{"compound": "Cs2NaYSb2", "space_group": "Ibam", "system": "at 300 K", "method": "r2SCAN+rVV10", "κ_ph ∥ a [W/m-K]": 1.2, "b-direction phonon thermal conductivity k_ph [W/m-K]": 0.72, "LTC along the c-axis [W/m-K]": 1.5}
{"compound": "Al₃PdIr₂Sc₃", "space_group": "P6̄2m, #189", "method": "r²SCAN", "plasma frequency [eV]": 4.02, "√⟨v_F²⟩ [×10⁵ m/s]": 4.20, "product of resistivity and mean free path [×10⁻¹⁶ Ω m²]": 14.0, "ħω_p,min [eV]": 2.60, "maximum plasma frequency [eV]": 5.92, "resistivity × MFP along the best axis [×10⁻¹⁶ Ω m²]": 6.35}
{"compound": "In2MoO6", "space_group": "P42/mnm", "method": "r²SCAN", "⟨q_Bader⟩(In) [e]": 2.04, "⟨q_Bader⟩(Mo) [e]": 2.94, "⟨q_Bader⟩(O) [e]": -1.17}
{"compound": "cubic SnCsBr₃", "method": "r2SCAN+rVV10", "Br 4p-band center vs. VBM (occupied states) [eV]": -4.05}
{"compound": "GaAgSeS (111̄)", "space_group": "Cc, #9", "system": "top layer Ag, then S, from the bulk band edges", "method": "r²SCAN", "VBM depth below vacuum [eV]": 5.5}
{"compound": "CrYO₃", "space_group": "Pnma, #62", "system": "absolute temperature 300 K", "method": "r2SCAN+U", "frequency below which phonons contribute 50% of κ_L [cm⁻¹]": 79, "frequency below which phonons contribute 90% of κ_L [cm⁻¹]": 240}
{"compound": "alpha-InCuSe₂", "system": "dilute Mn impurity", "method": "r²SCAN", "remark": "it replaces In", "volume difference relative to the pure host [Å³ per solute atom]": -8.7, "magnetic moment of the solute atom [Bohr magnetons]": 4.2}
{"compound": "Fe₄YbGe₂", "space_group": "P4₂/mnm, #136", "method": "r²SCAN", "formation energy [eV per atom]": -0.2}
{"compound": "AlIn₃P₃Sb", "space_group": "R3m, #160", "method": "MACE-MPA-0 (machine-learned potential)", "volume per atom [Å³/atom]": 27}
{"compound": "amorphous hafnium barium aluminum oxide (Ba/(Hf+Ba+Al) = 0.32, Al/(Hf+Ba+Al) = 0.16)", "method": "r2SCAN+rVV10", "remark": "a learned potential made the glass; this method failed its lab check; its conductivities tend to be low", "AF thermal conductivity at 300 K [W/m-K]": 0.571, "thermal diffusivity at 300 K [mm²/s]": 0.275}
{"compound": "BaTeO4", "space_group": "P21/c", "system": "at 300 K", "method": "r²SCAN", "a-axis κ_ph within one 100 nm crystallite [W/m-K]": 1.4, "lattice thermal conductivity κ_L of an individual 100 nm crystallite along the b axis [W/m-K]": 2.3, "intragrain lattice thermal conductivity along c for a grain size of 100 nm [W/m-K]": 1.1}
{"compound": "MgB₇", "space_group": "Imma, #74", "method": "r²SCAN", "pressure derivative of the highest mode frequency [cm-1/GPa]": 6.1, "mode Grüneisen parameter of the highest-frequency phonon": 1.11, "lowest Grüneisen parameter among modes from 50 cm-1 upward": 0.41, "bulk modulus [GPa]": 188}
{"compound": "orthorhombic dicalcium stannide (001)/cubic boron nitride (100)", "method": "r2SCAN+rVV10", "shortest interatomic distance across the interface [Å]": 2.25}
{"compound": "Ga₃ZrHf₂", "space_group": "Cmmm, #65", "system": "(001) biaxial strain, ε_∥ = +2.25%, ε_⊥ = 0", "method": "HSE06", "lowest q = 0 optical phonon frequency ν_opt (minus sign if imaginary) [cm⁻¹]": 105.9}
{"compound": "α-PbMgNa₂", "method": "r²SCAN", "mean Na on-site force constant [N/m]": 24, "mean Mg on-site force constant [N/m]": 52, "mean Pb on-site force constant [N/m]": 63}
{"compound": "UCs₂Br₆", "space_group": "Fm3̄m, #225", "method": "r2SCAN+U", "upper limit of the phonon spectrum [cm⁻¹]": 207, "highest long-wavelength LO phonon frequency ω_LO [cm⁻¹]": 205, "arithmetic mean of the phonon frequencies [cm⁻¹]": 78, "Debye temperature from the mean phonon frequency [K]": 149, "maximum phonon gap [cm⁻¹]": 60, "phonon zero-point energy E_ZP [meV atom⁻¹]": 14.4}
{"compound": "TiP₂O₇", "space_group": "P2₁/c, #14", "method": "r²SCAN", "3d-projected electron count per Ti site in the occupied bands": 1.9, "Ti 3d-band center vs. VBM (occupied states) [eV]": -3.83, "3p-projected electron count per P site in the occupied bands": 1.0, "P 3p-band center vs. VBM (occupied states) [eV]": -5.26, "2p-projected electron count per O site in the occupied bands": 5.0, "O 2p-band center vs. VBM (occupied states) [eV]": -2.84}
{"compound": "Ga₉Rh₂La", "space_group": "P6/mmm, #191", "method": "r²SCAN", "L*": 84, "CIELAB a* (+ red, − green)": 0.00, "yellowness (b*)": -1, "CIELAB chroma": 1}
{"compound": "Ta₃SiC", "space_group": "Cmcm, #63", "method": "r²SCAN", "L*": 77, "CIELAB a* (+ red, − green)": 4, "yellowness (b*)": 1, "CIELAB chroma": 4}
{"compound": "Fe₂P₂O₇", "space_group": "P2₁/c, #14", "method": "r2SCAN+U", "centroid of the Fe-projected phonon DOS [cm⁻¹]": 194, "centroid of the P-projected phonon DOS [cm⁻¹]": 644, "centroid of the O-projected phonon DOS [cm⁻¹]": 517}
{"compound": "UMn₃Na₄Se₈", "space_group": "R3̄m, #166", "method": "r²SCAN", "N(E_F) including spin-orbit coupling [per eV per atom]": 0.15}
{"compound": "Ni₅Mg₄Sb₄", "space_group": "R3m, #160", "method": "r²SCAN", "⟨q_Bader⟩(Mg) [e]": 1.60, "⟨q_Bader⟩(Ni) [e]": -0.77, "⟨q_Bader⟩(Sb) [e]": -0.65}
{"compound": "HfS₂", "space_group": "R3̄m, #166", "system": "substitutional O impurity at the S site (O_S), under the most favorable growth conditions for the defect", "method": "r2SCAN+rVV10 with HSE06 band edges", "formation energy in the 0 charge state with the Fermi level at the valence band maximum [eV]": 0.57}
{"compound": "zincblende InP", "space_group": "F4̄3m, #216", "system": "substitutional C impurity at the P site complexed with a missing P atom (C_P–V_P)", "method": "r²SCAN", "remark": "at or just beyond a band edge in HSE06", "(0/2-) thermodynamic transition level above the valence band edge [eV]": 1.10}